Simulation summary

Crystal & Space group & System & Theory & Calculated energy gap [eV] \\
\hline
ZrPtGe & No. 216 & - & HSE06@PBE & 1.44 \\
SnSi$_{3}$ & No. 156 & +1% isotropic strain within the (0001) plane & PBEsol & 0.00 \\
LaNi$_{2}$B$_{2}$C & No. 139 & - & r2SCAN & 0.00 \\
ZnCdIn$_{4}$Se$_{8}$ & No. 5 & uniaxial strain ε = -1% along [001] & HSE06@PBE & 1.71 \\
KPd2O3 & R-3m & - & r2SCAN & 0.63 \\
Mn$_{2}$NI & No. 33 & - & r2SCAN+rVV10 & 1.47 \\
CaZrF$_{6}$ & No. 132 & - & PBE0 & 9.61 \\
Ba$_{2}$NH & No. 166 & +0.5% isotropic strain within the (0001) plane & PBE & 1.03 \\
K$_{4}$BeP$_{2}$ & No. 166 & - & HSE06@PBE & 1.90 \\
L1₁-ordered PtCu & - & - & PBEsol & 0.00 \\
Tl$_{2}$Se$_{3}$ & No. 15 & - & HSE06 & 1.07 \\
Ba3Sr4O7 & Immm & - & DD-r2SCANH with spin-orbit coupling & 4.95 \\